First-principles data

Task: estimate the r²SCAN+U result for Cu1 Fe2 Li6 O10 [P-1, #2] (remark: the magnetic order is undecided).
Answer: total spin moment 7.00 μB/formula unit

Q: What does hybrid DFT (HSE06) give for Li1 O6 Pb2 Ru1 [R3, #146] (remark: another spin order may be lower)?
A: The total spin moment is 1.16 μB/formula unit.

Q: What does DFT (r2SCAN) give for Mn1 Pt1 Ru1 Zn1 [F-43m, #216]?
A: The total spin moment is 0.00 μB/formula unit.

Task: estimate the DFT (r2SCAN) result for Co2 Ge3 Sm3 [Cmcm, #63] (remark: 4f moments left out).
Answer: total spin moment 0.00 μB/formula unit